Simulation summary

1. Ti4NiAl in I422, No. 97: DFT (PBEsol) cell volume (Z = 2) 186.0 Å³
2. LaPd2Si in R-3m: MS2 cell volume (hexagonal axes, 12 atoms) 237.6 Å³